{"compound": "ErLiCl₄", "space_group": "P2/c", "method": "full matrix elements in PBEsol, on HSE06's bands", "mobility of electrons from a full-matrix-element calculation [cm² V⁻¹ s⁻¹]": 4}